First-principles data

r²SCAN gives Mg<sub>2</sub>Re<sub>4</sub>Si<sub>5</sub> in Ibam an elastic shear modulus of 79 GPa and a tensile modulus of 212 GPa.